Computed values

At the r²SCAN level, K₃DySi₂O₇ (P6₃/mcm) shows a B<sub>0</sub> of 97 GPa.
At the r²SCAN with spin–orbit coupling level, C<sub>11</sub>H<sub>4</sub>F<sub>3</sub>NS (P-1, triclinic) shows a magnitude of the valence-band spin splitting of 0.00 meV, a spin-splitting coefficient α<sub>VB</sub> of 0.00 eV Å, a conduction-band spin splitting of 0.00 meV and a conduction-band spin-splitting coefficient α of 0.00 eV Å.
At the r²SCAN+rVV10 level, C₁₈H₁₅AlCl₃P (P1̄, No. 2) shows a m*<sub>DOS</sub> (electrons) of 6.3 m₀, an effective DOS N<sub>c</sub> (T = 300 K) of 4e+20 per cm³, an energy offset of the second conduction band from the first of 0.00 eV, a hole eff. mass of 16 m₀, a hole DOS mass m<sub>dh</sub> of 11 m₀ and an effective density of states at the valence band edge at 300 K of 8.6e+20 per cm³.
According to r²SCAN, TmMoO<sub>4</sub> (C2/c, monoclinic) (remark: 4f moments left out) has a highest magnetic moment on any atom of 0.46 Bohr magnetons, a saturation magnetization of 0.00 T and an energy advantage of parallel spin alignment over the best alternative arrangement of -2 meV per magnetic atom.
At the r²SCAN+rVV10 level, ordered AuInSe<sub>1.5</sub>S<sub>0.5</sub> (C2, monoclinic) shows a m*<sub>DOS</sub> (electrons) of 0.67 m₀, an effective DOS N<sub>c</sub> (T = 300 K) of 1.4e+19 per cm³, an energy offset of the second conduction band from the first of 0.65 eV, a hole eff. mass of 1.3 m₀, a hole DOS mass m<sub>dh</sub> of 4.6 m₀ and an effective density of states at the valence band edge at 300 K of 2.5e+20 per cm³.
According to r²SCAN+rVV10, InPTe<sub>4</sub> (P-42c, tetragonal) (remark: has imaginary modes) has a wavenumber of the most imaginary phonon mode of -19 cm-1, a phonon cutoff frequency of 351 cm-1 and an ω<sub>LO</sub>,max at Γ of 349 cm-1.
According to r²SCAN, Zr<sub>4</sub>AuC<sub>2</sub>S (P-6m2, hexagonal) has a saturation magnetization of 0.074 T and a spin polarization at the Fermi level of -17 %.
At the HSE06 with spin–orbit coupling level, hole carriers in Ca<sub>2</sub>Ga<sub>2</sub>SiO<sub>6</sub>(OH)<sub>2</sub> (I-42m, tetragonal) (remark: The holes are so heavy that they may hop rather than move in bands, which the calculation assumes) shows a max. power factor/τ (T = 300 K) of 7.5 ×10¹⁰ W/(m K² s), a max. power factor/τ (T = 600 K) of 5.9 ×10¹⁰ W/(m K² s) and a max. power factor/τ (T = 900 K) of 5.1 ×10¹⁰ W/(m K² s).
At the r²SCAN+U level, Bi2NiO6 (Pnnm) (at 300 K) shows a κ<sub>lat</sub> (a axis) of 9.5 W/m·K, a phonon thermal conductivity along b of 20 W/m·K and a lattice part of the thermal conductivity along c of 10 W/m·K.
At the HSE level, a (100) slab of BaIrSnGe (P4/nmm, tetragonal) (6.3 Å film) shows a calculated energy gap of 0.0 eV.
According to r²SCAN+U, ZnVSF<sub>5</sub> (P-1, triclinic) has a mean Zn Bader volume of 10.8 Å^3, a mean V Bader volume of 7.1 Å^3, a mean S Bader volume of 30.8 Å^3 and a mean F Bader volume of 14.7 Å^3.
At the HSE level, Lu substituting for La in LiLaSn2 (Cmcm) (12.5% Lu) shows a density of states within about 0.4 eV of the Fermi energy of 0.236 states/eV per atom.
According to HSE, a La<sub>Sn</sub> center in O<sub>0.6</sub>Zn<sub>0.2</sub>Sn<sub>0.2</sub> glass (remark: this method missed its lab check; a learned potential made the glass; only 2 of 6 sites gave a value) has a trap level σ over sites (vertical transition -1 → 0, energies from E<sub>v</sub>) of 0.10 eV.
At the r²SCAN level, Mg2Sn3O8 (P63mc) shows a static dielectric constant κ of 9.
According to r²SCAN+rVV10, MgNiSn (F-43m, cubic) has a total magnetic moment per atom of 0.0 Bohr magnetons per atom.
At the r²SCAN+rVV10 level, a film of WC(10-11) on Cu<sub>2</sub>SiSe<sub>3</sub>(010) (remark: this method failed a lab check: work of separation) shows a work of separation per unit area of 2.50 J/m^2.
At the r²SCAN+U shifted to the HSE06 gap level, NaNiAlF<sub>6</sub> (P4<sub>2</sub>nm, tetragonal) shows an ordinary refractive index at 589 nm of 1.42 and a c-axis refractive index at 589 nm of 1.44.
At the rVV10 level, a two-dimensional crystal of TiMoReS<sub>6</sub> (Cm, monoclinic) (1 layer) shows a ΔE<sub>f</sub> of -0.9 eV per atom.
According to MS2, Pb<sub>2</sub>CdSnS<sub>4</sub> (P2/m, monoclinic) (remark: doubtful: it includes the strain energy of another functional's geometry) has a ΔE<sub>f</sub> of -0.5 eV per atom.
According to a dielectric-dependent hybrid with spin–orbit coupling, β-(In<sub>x</sub>Ga<sub>1−x</sub>)<sub>2</sub>O<sub>3</sub> (x = 0.125)/β-(Al<sub>x</sub>In<sub>1−x</sub>)<sub>2</sub>O<sub>3</sub> (x = 0.75), (010) orientation, at the in-plane lattice constant of β-In<sub>0.25</sub>Ga<sub>1.75</sub>O<sub>3</sub> (remark: this method failed a lab check: barrier for holes) has a valence band step from β-Al<sub>1.5</sub>In<sub>0.5</sub>O<sub>3</sub> to β-In<sub>0.25</sub>Ga<sub>1.75</sub>O<sub>3</sub> of 0.168 eV.
According to B3PW91, ordered Ge<sub>0.3</sub>Si<sub>0.7</sub> (R3m, rhombohedral) (+1.5% biaxial strain in the (0001) plane) has a calculated energy gap of 1.5 eV. In experiments on Ge0.3Si0.7 (alloy, amorphous), the optical gap is 1.5 eV (film, hydrogenated amorphous alloy).
At the r²SCAN level, ScRu3Au (P-3m1) shows a volume of 16 A^3/atom.
At the HSE06 with spin–orbit coupling level, ordered CdSnAs<sub>0.5</sub>P<sub>1.5</sub> (C2, monoclinic) shows an undoped thermopower at 600 K with ∇T along the direction of best electrical conduction of -559 μV/K, an undoped thermopower at 900 K with ∇T along the direction of best electrical conduction of -358 μV/K, a Seebeck coeff. (intrinsic, 2nd most conductive direction, 600 K) of -576 μV/K, a Seebeck coeff. (intrinsic, 2nd most conductive direction, 900 K) of -364 μV/K, a Seebeck coefficient S of the undoped material at 600 K along the principal axis of lowest conductivity of -590 μV/K and a Seebeck coefficient S of the undoped material at 900 K along the principal axis of lowest conductivity of -369 μV/K.
At the r²SCAN with HSE06 band edges level, Se on Br's site in NdMoO4Br (P-1) (site 2i at 0.24 0.03 0.48) (remark: 4f levels left out) shows an E(2+/+) - E<sub>VBM</sub> of 0.28 eV, an E<sub>CBM</sub> - E(2+/+) of 2.79 eV, an E(+/0) - E<sub>VBM</sub> of 1.45 eV, an E<sub>CBM</sub> - E(+/0) of 1.61 eV, an E(0/−) - E<sub>VBM</sub> of 1.78 eV and an E<sub>CBM</sub> - E(0/−) of 1.28 eV.